According to r2SCAN meta-GGA, orthorhombic MgCuIn$_2$ in Cmcm, orthorhombic has a permittivity at 633 nm (ε1) of -16 and a permittivity at 633 nm (ε2) of 32.
According to r2SCAN meta-GGA, orthorhombic Sc$_2$PdGa in Pmma, orthorhombic has a permittivity at 633 nm (ε1) of 0.57 and a permittivity at 633 nm (ε2) of 17.
At the r2SCAN meta-GGA level, Hf4N in Pm-3m shows a permittivity at 633 nm (ε1) of -0.70 and a permittivity at 633 nm (ε2) of 20.
According to r2SCAN meta-GGA, Ti3PdN in Cmcm has a permittivity at 633 nm (ε1) of -2.5 and a permittivity at 633 nm (ε2) of 22.
According to r2SCAN meta-GGA, monoclinic La$_8$CuAl$_2$ in C2/m, monoclinic has a permittivity at 633 nm (ε1) of -9.6 and a permittivity at 633 nm (ε2) of 27.
At the r2SCAN meta-GGA level, orthorhombic PdPt$_6$Ag in Amm2, orthorhombic shows a permittivity at 633 nm (ε1) of -16 and a permittivity at 633 nm (ε2) of 18.
According to r2SCAN meta-GGA, hexagonal Ta$_3$GeB$_2$ in P6$_3$/mmc, hexagonal has a permittivity at 633 nm (ε1) of 3.4 and a permittivity at 633 nm (ε2) of 24.
According to r2SCAN meta-GGA, cubic Ga$_3$Sn in Fm$\bar{3}$m, cubic has a permittivity at 633 nm (ε1) of -59 and a permittivity at 633 nm (ε2) of 21.
At the r2SCAN meta-GGA level, D022 zirconium trialuminide in I4/mmm, tetragonal shows a permittivity at 633 nm (ε1) of 12 and a permittivity at 633 nm (ε2) of 18.
At the r2SCAN meta-GGA level, orthorhombic SmCoSi$_2$ in Cmcm, orthorhombic shows a permittivity at 633 nm (ε1) of 2.7 and a permittivity at 633 nm (ε2) of 11.
According to r2SCAN+rVV10, tetragonal Sr$_2$Bi in I4/mmm, tetragonal has a permittivity at 633 nm (ε1) of 11 and a permittivity at 633 nm (ε2) of 4.8.
At the r2SCAN meta-GGA level, La2Rh2Sn in Immm shows a permittivity at 633 nm (ε1) of 4.7 and a permittivity at 633 nm (ε2) of 19.
According to r2SCAN meta-GGA, orthorhombic CaMgAgZn$_2$ in Imm2, orthorhombic has a permittivity at 633 nm (ε1) of -19 and a permittivity at 633 nm (ε2) of 6.3.
According to r2SCAN meta-GGA, orthorhombic Hf$_4$PdZn in Cmmm, orthorhombic has a permittivity at 633 nm (ε1) of 3.6 and a permittivity at 633 nm (ε2) of 22.
At the r2SCAN meta-GGA level, rhombohedral Zn$_{17}$Al$_2$ in R$\bar{3}$m, rhombohedral shows a permittivity at 633 nm (ε1) of -37 and a permittivity at 633 nm (ε2) of 28.
According to r2SCAN meta-GGA, CuAu6Sn in C2/m has a permittivity at 633 nm (ε1) of -16 and a permittivity at 633 nm (ε2) of 12.
According to r2SCAN meta-GGA, tetragonal Y$_2$HfN$_3$ in I4/mmm, tetragonal has a permittivity at 633 nm (ε1) of -0.55 and a permittivity at 633 nm (ε2) of 0.70.
At the r2SCAN meta-GGA level, WCoNiRu in Pmmm shows a permittivity at 633 nm (ε1) of -3.3 and a permittivity at 633 nm (ε2) of 42.
At the r2SCAN+rVV10 level, orthorhombic La$_3$SnO in Cmmm, orthorhombic shows a permittivity at 633 nm (ε1) of -0.64 and a permittivity at 633 nm (ε2) of 15.
At the r2SCAN meta-GGA level, orthorhombic Y$_2$Rh$_3$Ir$_2$B$_4$ in Fmmm, orthorhombic shows a permittivity at 633 nm (ε1) of 4.0 and a permittivity at 633 nm (ε2) of 22.
At the r2SCAN meta-GGA level, HfTi2P in Cmcm shows a permittivity at 633 nm (ε1) of 2.0 and a permittivity at 633 nm (ε2) of 19.
According to r2SCAN meta-GGA, cubic CaRu$_4$As$_{12}$ in Im$\bar{3}$, cubic has a permittivity at 633 nm (ε1) of 21 and a permittivity at 633 nm (ε2) of 7.4.
According to r2SCAN meta-GGA, tetragonal Ta$_2$PtAl in P4mm, tetragonal has a permittivity at 633 nm (ε1) of 2.8 and a permittivity at 633 nm (ε2) of 33.
At the r2SCAN meta-GGA level, ScTiNi4 in F-43m shows a permittivity at 633 nm (ε1) of -21 and a permittivity at 633 nm (ε2) of 23.
According to r2SCAN meta-GGA, orthorhombic HfNiRhPd in Pmmm, orthorhombic has a permittivity at 633 nm (ε1) of 23 and a permittivity at 633 nm (ε2) of 24.
At the r2SCAN meta-GGA level, orthorhombic Nb$_2$PdPt$_3$ in Pmm2, orthorhombic shows a permittivity at 633 nm (ε1) of 6.1 and a permittivity at 633 nm (ε2) of 24.
At the r2SCAN meta-GGA level, LaZn3Ga in I4mm shows a permittivity at 633 nm (ε1) of 2.2 and a permittivity at 633 nm (ε2) of 20.
At the r2SCAN meta-GGA level, ZrTiZn2 in P4/mmm shows a permittivity at 633 nm (ε1) of -1.2 and a permittivity at 633 nm (ε2) of 23.
At the r2SCAN meta-GGA level, monoclinic La$_3$NiPd in P2$_1$/m, monoclinic shows a permittivity at 633 nm (ε1) of -8.2 and a permittivity at 633 nm (ε2) of 19.
According to r2SCAN meta-GGA, rhombohedral Mg$_2$Ni$_3$In$_2$ in R3m, rhombohedral has a permittivity at 633 nm (ε1) of -6.9 and a permittivity at 633 nm (ε2) of 10.
According to r2SCAN+rVV10, monoclinic Y$_6$ZnTe$_5$ in C2/m, monoclinic has a permittivity at 633 nm (ε1) of 2.2 and a permittivity at 633 nm (ε2) of 7.4.
According to r2SCAN meta-GGA, orthorhombic RuRh$_5$ in Cmmm, orthorhombic has a permittivity at 633 nm (ε1) of -39 and a permittivity at 633 nm (ε2) of 38.